Hf5WZn2 (I4/mmm, #139) by r²SCAN → formation enthalpy -0.04 eV/atom
Cu2Gd2In (110) surface (P4/mbm, #127), half a plane of Gd termination above 2 In and, on the other side, half a plane of Gd termination above Cu by r²SCAN → average surface energy 1.32 J m⁻², mean direction-averaged surface stress (tensile positive) 1.0 N/m
K3Na4RbS4 (I4mm, #107) by GGA-PBEsol → calculated direct band gap 2.471 eV
antifluorite Li2O, XPS O 1s signal, reference: IrO2, in space group 136 by r²SCAN → binding energy EB (E_VBM = 0) 528.03 eV, core-electron binding energy shift (ΔCEBE) -1.97 eV, ΔBE (initial-state contribution) -4.48 eV, relaxation contribution to the binding energy shift 2.51 eV
LaP2Ru2 (I4/mmm, #139) by r²SCAN → Bader volume averaged over La sites 21.5 Å^3, Bader volume averaged over Ru sites 16.3 Å^3, Bader volume averaged over P sites 17.4 Å^3
trirutile Bi2MgO6, uniaxially strained by +3% along [001] by optB88-vdW → V/N 13.6 Å³/atom
GeNbRh (F-43m, #216), calculated at 600 K by r²SCAN → cubic anharmonic force as a percentage of the harmonic force at classical thermal displacements 17, 100 × τ_4ph⁻¹/τ_total⁻¹ for heat-carrying modes 10, tunnelling contribution as a percentage of thermal conductivity 1
hexagonal O3W (P6/mmm, #191), (11-20) biaxial strain, ε = +1% by r²SCAN → calculated direct band gap 1.680 eV [experimental value: unstrained O3W (P21/c): smallest direct gap 3.5 eV (direct optical gap, photoelectrochemical)]